[r2SCAN] GaNbO₄ in #12, neutral V_Nb, Nb-rich growth conditions: formation energy before geometry optimization = 18.85 eV, change in net magnetic moment = 1 μB
[r2SCAN+U] O₁₃V₇ in #2, neutral v_V, under V-rich conditions, 2i site with fractional coordinates 0.22, 0.78, 0.55: formation energy before geometry optimization = 8.50 eV, change in net magnetic moment = -5 μB
[r2SCAN] In₃S₄ in #227, neutral V_In, Wyckoff 8a, (x, y, z) = (0.12, 0.12, 0.12), In-rich chemical potentials (remark: Another defect let the crystal relax to a form that is 10 meV per atom lower, so the crystal may be unstable, though in a metal so small a gain may come from the sampling of k-points): formation energy before geometry optimization = -0.46 eV
[r2SCAN] C40 VSi2 in P6222, neutral V vacancy, V-rich: formation energy before geometry optimization = 3.59 eV